{"compound": "CaZnGe2N4", "space_group": "I-4", "method": "DFT (r2SCAN)", "mean on site force constant (Ca) [N/m]": 172, "mean on site force constant (Zn) [N/m]": 111, "mean on site force constant (Ge) [N/m]": 430, "mean on site force constant (N) [N/m]": 279}
{"compound": "trigonal magnesium nickel fluoride MgNi2F6", "space_group": "P-31m", "method": "r2SCAN+U", "mean on site force constant (Mg) [N/m]": 164, "mean on site force constant (Ni) [N/m]": 250, "mean on site force constant (F) [N/m]": 129}
{"compound": "orthorhombic lithium tantalum oxide Li2TaO3", "space_group": "Fddd", "method": "DFT (r2SCAN)", "mean on site force constant (Li) [N/m]": 50, "mean on site force constant (Ta) [N/m]": 515, "mean on site force constant (O) [N/m]": 205}
{"compound": "tetragonal titanium nickel tin antimonide Ti2Ni2SnSb", "space_group": "I-42d", "method": "DFT (r2SCAN)", "mean on site force constant (Ti) [N/m]": 133, "mean on site force constant (Ni) [N/m]": 139, "mean on site force constant (Sn) [N/m]": 178, "mean on site force constant (Sb) [N/m]": 185}
{"compound": "hexagonal bismuth platinum oxide BiPt3O8", "space_group": "P63mc", "method": "DFT (r2SCAN)", "mean on site force constant (Bi) [N/m]": 202, "mean on site force constant (Pt) [N/m]": 680, "mean on site force constant (O) [N/m]": 231}
{"compound": "tetragonal calcium tin sulfide Ca4SnS5", "space_group": "I4", "method": "DFT (r2SCAN)", "mean on site force constant (Ca) [N/m]": 83, "mean on site force constant (Sn) [N/m]": 67, "mean on site force constant (S) [N/m]": 81}
{"compound": "anti-K2NiF4-type K4OBr2", "method": "r2SCAN+rVV10", "mean on site force constant (K) [N/m]": 37, "mean on site force constant (O) [N/m]": 85, "mean on site force constant (Br) [N/m]": 22}
{"compound": "trigonal InSiO3", "space_group": "P-31m", "method": "DFT (r2SCAN)", "mean on site force constant (In) [N/m]": 232, "mean on site force constant (Si) [N/m]": 501, "mean on site force constant (O) [N/m]": 321}